Formula & Space group & Theory & Result \\
\hline
La3ZnSn2 & Pnma & r²SCAN & E_hull 34 meV/atom; E_coh 4.07 eV per atom; total DOS at the Fermi energy 0.38 per eV per atom; Sommerfeld parameter γ from the bare DOS at EF 5.46 mJ/(mol K²); ρ 6.42 g/cm^3; ΔEf with SOC -0.778 eV per atom \\
CaMgCu17 & R3m & r²SCAN & E_hull 41 meV/atom; E_coh 3.70 eV per atom; total DOS at the Fermi energy 0.31 per eV per atom; Sommerfeld parameter γ from the bare DOS at EF 14.1 mJ/(mol K²); ρ 7.60 g/cm^3 \\
Ca6Rh2In & Immm & r²SCAN & E_hull 9 meV/atom; E_coh 3.26 eV per atom; total DOS at the Fermi energy 0.30 per eV per atom; Sommerfeld parameter γ from the bare DOS at EF 6.39 mJ/(mol K²); ρ 3.68 g/cm^3 \\
La3Cu2Au4 & C2/m & r²SCAN & E_hull 0.0 meV/atom; E_coh 4.40 eV per atom; total DOS at the Fermi energy 0.66 per eV per atom; Sommerfeld parameter γ from the bare DOS at EF 13.95 mJ/(mol K²); ρ 10.59 g/cm^3; ΔEf with SOC -0.726 eV per atom \\
Y2Ir3CuGa4 & P-4m2 & r²SCAN & E_hull 61 meV/atom; E_coh 5.19 eV per atom; total DOS at the Fermi energy 0.53 per eV per atom; Sommerfeld parameter γ from the bare DOS at EF 12.5 mJ/(mol K²); ρ 10.34 g/cm^3; ΔEf with SOC -0.697 eV per atom \\
SrLaPd & C2/m & r²SCAN & E_hull 80 meV/atom; E_coh 3.76 eV per atom; total DOS at the Fermi energy 0.74 per eV per atom; Sommerfeld parameter γ from the bare DOS at EF 5.25 mJ/(mol K²); ρ 5.44 g/cm^3 \\
MnPd4Au7 & P-1 & r²SCAN & E_hull 21 meV/atom; E_coh 3.81 eV per atom; total DOS at the Fermi energy 0.35 per eV per atom; Sommerfeld parameter γ from the bare DOS at EF 9.8 mJ/(mol K²); ρ 15.68 g/cm^3; ΔEf with SOC -0.187 eV per atom \\
LaY2Co9 & R-3m & r²SCAN & E_hull 72 meV/atom; E_coh 4.59 eV per atom; total DOS at the Fermi energy 0.86 per eV per atom; Sommerfeld parameter γ from the bare DOS at EF 24.2 mJ/(mol K²); ρ 7.76 g/cm^3 \\
La2PdGa & Amm2 & r²SCAN & E_hull 61 meV/atom; E_coh 4.41 eV per atom; total DOS at the Fermi energy 1.19 per eV per atom; Sommerfeld parameter γ from the bare DOS at EF 11.24 mJ/(mol K²); ρ 7.02 g/cm^3 \\
ScZn3 & P63/mmc & r²SCAN & E_hull 30 meV/atom; E_coh 2.44 eV per atom; total DOS at the Fermi energy 0.41 per eV per atom; Sommerfeld parameter γ from the bare DOS at EF 3.92 mJ/(mol K²); ρ 6.23 g/cm^3 \\
YMgZn4 & P6/mmm & r²SCAN & E_hull 0.0 meV/atom; E_coh 2.28 eV per atom; total DOS at the Fermi energy 0.48 per eV per atom; Sommerfeld parameter γ from the bare DOS at EF 6.78 mJ/(mol K²); ρ 5.70 g/cm^3 \\
Sr2Zn2Bi3 & C2/m & r²SCAN+rVV10 & E_hull 32 meV/atom; E_coh 2.73 eV per atom; total DOS at the Fermi energy 0.03 per eV per atom; Sommerfeld parameter γ from the bare DOS at EF 0.56 mJ/(mol K²); ρ 7.31 g/cm^3; ΔEf with SOC -0.587 eV per atom \\